[DFT (r2SCAN)] LaIr [Cmcm]: resistivity–mean free path product along the worst axis = 104 ×10⁻¹⁶ Ω m²
[DFT (r2SCAN)] CaMn₂C₂ [Fddd]: resistivity–mean free path product along the worst axis = 26.6 ×10⁻¹⁶ Ω m²
[DFT (r2SCAN)] In₂Ga₃Bi [C2/m]: resistivity–mean free path product along the worst axis = 32.1 ×10⁻¹⁶ Ω m²
[DFT (r2SCAN)] AgZn₄Ga [C2/c]: resistivity–mean free path product along the worst axis = 14.5 ×10⁻¹⁶ Ω m²
[DFT (r2SCAN)] Mn₂Rh₉Ir [P4/mmm]: resistivity–mean free path product along the worst axis = 14.7 ×10⁻¹⁶ Ω m²
[DFT (r2SCAN)] Cr₃Co₃B₄ [Amm2]: resistivity–mean free path product along the worst axis = 18.2 ×10⁻¹⁶ Ω m², spin polarization of the current = -4 %
[DFT (r2SCAN)] Sc₃Hf₂TaN₆ [C2/m]: resistivity–mean free path product along the worst axis = 12.9 ×10⁻¹⁶ Ω m²
[DFT (r2SCAN)] Mn₁₄FeGa [Cmmm]: resistivity–mean free path product along the worst axis = 19.0 ×10⁻¹⁶ Ω m², spin polarization of the current = 15 %
[DFT (r2SCAN)] Ag₆Au₅Sn [Immm]: resistivity–mean free path product along the worst axis = 15.0 ×10⁻¹⁶ Ω m²
[DFT (r2SCAN)] Zr4Co3Si [Pm]: resistivity–mean free path product along the worst axis = 30.9 ×10⁻¹⁶ Ω m², spin polarization of the current = 2 %
[DFT (r2SCAN)] Ti₃Ag₂ [I4/mmm]: resistivity–mean free path product along the worst axis = 30.7 ×10⁻¹⁶ Ω m², spin polarization of the current = -14 %
[DFT (r2SCAN)] Hf₁₀Ge₇ [P-31m]: resistivity–mean free path product along the worst axis = 41.8 ×10⁻¹⁶ Ω m²